compound & space group & functional & cell volume V (6 atoms) [Å³] \\
\hline
Hf$_{2}$GaSb$_{3}$ & P$\bar{4}$m2 & r²SCAN & 132.7 \\